First-principles data

According to r2SCAN, Sn3Nb12Te (#47) has a reflectance (450 nm) of 55 %, a reflectance (550 nm) of 56 %, a reflectance (633 nm) of 57 % and a reflectance (650 nm) of 57 %.
At the r2SCAN+rVV10 level, C11H13NO (#4) shows a mean electron effective mass of 9.70 m_e.
According to PBEsol, the (100) surface of SrIrBN (P4/nmm) (13.1 Å film) has a surface energy of 1.7 J/m2.
According to r2SCAN+rVV10, SiNF (Pmn21) has a nearest neighbours (Si–F) of 1.59 Å and a nearest neighbours (Si–N) of 1.72 Å.
At the HSE06 with spin–orbit coupling level, electrons in magnesium indate (#74) shows a Seebeck coefficient at 300 K (doping 1e+18 per cm³) of -321 μV/K, a Seebeck coefficient at 300 K (doping 1e+19 per cm³) of -142 μV/K and a Seebeck coefficient at 300 K (doping 1e+20 per cm³) of -38 μV/K.
According to r2SCAN and r2SCAN+rVV10, Sr2MgBi2 (Cmc21) has a refractive indices for light polarised (along a) of 3.181, a refractive indices for light polarised (along b) of 3.136 and a refractive indices for light polarised (along c) of 3.141.
According to r2SCAN, InZnSr (#187) has a plasma frequency of 4.61 eV, a rms Fermi velocity of 7.15 ×10⁵ m/s, a resistivity times mean free path of 18.0 ×10⁻¹⁶ Ω m², a lowest plasma frequency of 3.63 eV, a highest plasma frequency of 6.11 eV and a resistivity times mean free path along best axis of 10.6 ×10⁻¹⁶ Ω m².
At the PBEsol level, Cs2CaMgF6 (Fm-3m) shows a formation energy of -3.4 eV/atom.
According to r2SCAN+U, Fe5Co3Ca2Sr6O24 (#3) has a magnetisation of 0.75 T and a spin polarisation at Fermi level of 100 %.
According to r2SCAN, Al3Ir2Ca (#63) has a field gradient Vzz (Ca) of -2.69 ×10²¹ V/m², a field gradient's asymmetry (Ca) of 0.00, a quadrupole coupling size (Ca) of 2.65 MHz and a highest NQR line (Ca) of 0.568 MHz.
At the r2SCAN level, BaAu2Cu3 (P6/mmm) shows a volume of 19 Å³/atom.
According to r2SCAN+rVV10 with HSE06 band edges, Ni on Ge's site in GeSb4S7 (P21/m) (in the growth that favours it most) (remark: further charges may be stable) has a formation energy with Fermi level in mid gap of 0.91 eV.